DFT results

1. NiFeSr2O6 [P4/mmm]: SevenNet-l3i5 (machine-learned potential) cell volume (Z = 1) 119.1 Å³
2. Pd2Mg3La [P6/mmm]: DFT (r2SCAN) cell volume (Z = 1) 127.7 Å³
3. WSn4Hg3Ag8Se16 [P1]: r²SCAN+rVV10 cell volume (32 atoms) 871.7 Å³
4. Sn3In4O12 [P1]: DFT (r2SCAN) cell volume (19 atoms) 231.0 Å³
5. Sr5Sb2OTe [P4/mmm]: r²SCAN+rVV10 cell volume (Z = 1) 289.4 Å³
6. AuSbO2 [R-3m]: DFT (PBE) cell volume (hexagonal axes, Z = 3) 218.4 Å³
7. TaGeSi [Pmc21]: DFT (PBEsol) cell volume 190.0 Å³, number of atoms in the cell 12
8. Cu2SrBaO4 [Amm2]: MACE-MPA-0 (machine-learned potential) cell volume (16 atoms) 255.4 Å³, volume per atom 15.96 Å³
9. Ni2Cu3 [C2/m]: SevenNet-l3i5 (machine-learned potential) cell volume (10 atoms) 112.3 Å³, volume per atom 11.23 Å³
10. CsCl-type RuTi: DFT (PBE) cell volume 29.26 Å³, number of formula units Z 1
11. NiAg2Cl4 [Cmmm]: r²SCAN+U cell volume 322.0 Å³, number of formula units Z 2
12. SiO2 [Pccn]: DFT (PBEsol) cell volume (Z = 8) 335.0 Å³, volume per atom 13.96 Å³